DFT results

With HSE06, we obtain for an interstitial carbon atom in AlN glass (remark: this method failed its lab check in oxides; a learned potential made the glass) a σ of ε(0/-3) − E_VBM over sites of 0.35 eV.